Within hybrid DFT (HSE06), Ba₂AlAsSe₅ (Pnma, orthorhombic) is found to have a calculated Eg (direct) of 2.98 eV and a calculated electronic band gap Eg with SOC included of 2.83 eV.